DFT results

crystal	space group	functional	result
MgThSe$_{3}$	Cmcm	DFT-HSE06	calculated min. direct gap 1.87 eV; calculated E$_{g}$ (with SOC) 1.43 eV; calculated spin-orbit-corrected direct band-gap energy 1.80 eV
Sr$_{3}$LaZnRuO$_{8}$	Amm2	DFT-r2SCAN	calculated min. direct gap 1.50 eV